Calculated properties

| Formula | Space group | Functional | Result |
|---|---|---|---|
| LaMoB4 | Pbam | r²SCAN | unit cell volume 278.4 Å³; number of atoms in the cell 24 |
| wolframite-type GaTaO4 | P2/c | PBE | unit cell volume 131.5 Å³; number of atoms in the cell 12 |
| NaMo2SbO8 | C2 | r²SCAN | unit cell volume 329.5 Å³; number of formula units Z 2; volume per atom 13.73 Å³ |
| LiYAuP2 | Pmmm | PET-OMAD-S (machine-learned potential) | unit cell volume (5 atoms) 83.18 Å³ |
| half-Heusler lithium zinc arsenide | - | PBE | unit cell volume (Z = 4) 213.0 Å³; volume per atom 17.75 Å³ |
| Fe12NiPd3 | Pm-3m | PBEsol | unit cell volume 193.5 Å³; number of formula units Z 1 |
| Cs3TeO4H | P-43m | mBEEF | unit cell volume (9 atoms) 253.7 Å³; volume per atom 28.19 Å³ |
| PtSi (platinum silicide) | P2_13 | PBEsol | unit cell volume (Z = 4) 117.7 Å³; volume per atom 14.71 Å³ |